Computed values

Calculations on Pd3Te4 (#227) with PBEsol + spin-orbit coupling yield a ρ(300 K) of 46 μΩ cm.